First-principles data

At the r2SCAN meta-GGA level, CaP3 (space group #2) (remark: without LO-TO splitting) shows a highest optical phonon frequency at Γ of 462 cm-1.
At the PET-OMAD-S+D3(BJ) (machine-learned potential) level, InAl4As2Sb3 (space group #8) (ε = +2% along [010], all other strain components zero) (remark: without LO-TO splitting) shows a highest optical phonon frequency at Γ of 342 cm-1.